DFT results

Formula & Symmetry & System & Theory & Remark & Result \\
\hline
ZrNi4In & F-43m, #216 & - & r²SCAN & metallic, and in good metals electrons carry most of the heat & electronic thermal conductivity by Wiedemann Franz at 300 K 16 W/(m K); bulk over shear modulus 2.43; longitudinal sound speed 5.55 km/s; transverse sound speed 2.86 km/s; mean sound speed 3.20 km/s; Debye temperature 401 K; minimum lattice thermal conductivity 1.1 W/(m K) \\
ZrNiGe & Pnma, #62 & - & r²SCAN & - & rms displacement along one axis at 0 K (Zr) 0.035 Å; rms displacement along one axis at 0 K (Ni) 0.042 Å; rms displacement along one axis at 0 K (Ge) 0.037 Å \\
BaMg2Sb2 & P-3m1, #164 & at 300 K & r2SCAN+rVV10 & - & frequency below which heat is carried in 100 nm grains (50%) 63 cm-1; frequency below which heat is carried in 100 nm grains (90%) 98 cm-1 \\
V2Ir9Cu & P4/mmm, #123 & - & r²SCAN & - & interband ε2 (0.5 eV) 124; interband ε2 (0.75 eV) 69; interband ε2 (1 eV) 61; interband ε2 (1.25 eV) 70; interband ε2 (1.5 eV) 63; interband ε2 (2 eV) 49 \\
potassium aurate(III) & Pmmm, #47 & - & r²SCAN & - & nearest neighbours (Au–O) 2.01 Å; nearest neighbours (K–O) 2.83 Å \\
ScRh3(110)/InGaP2(100) [zincblende (110)] interface & - & - & r2SCAN+rVV10 with HSE06 band edges & this method failed a lab check: a barrier's change between two metals on one substrate & electron barrier 1.11 eV; hole barrier 0.67 eV \\
Ta3MoS8 & Cm, #8 & - & HSE & - & calculated band gap 0.00 eV \\
ordered PbGe0.5Si3.5 & R3m, #160 & on the lattice of Sn2GeSi7 & r²SCAN & - & density of states within about 0.2 eV of the Fermi level 0.092 states/eV per atom \\
NiRh2Pt5 & Fmmm, #69 & - & r²SCAN & - & mean Bader charge (Ni) 0.51 e; mean Bader charge (Rh) 0.23 e; mean Bader charge (Pt) -0.19 e \\
ZnSbBO5 & C2/c, #15 & - & r²SCAN & - & energy above hull 87 meV/atom; cohesive energy 4.90 eV/atom; density 5.63 g/cm³; formation energy with spin-orbit coupling -1.840 eV/atom \\
EuNpO3 & Pnma, #62 & - & r2SCAN+U & - & sizes of spin moments (with spin-orbit coupling, Eu) 6.59 μB; sizes of spin moments (with spin-orbit coupling, Np) 2.59 μB; net spin moment (with spin-orbit coupling) 9.84 μB per formula unit \\
Ta6Mo5Cr & Immm, #71 & - & r²SCAN & - & formation energy -0.15 eV/atom \\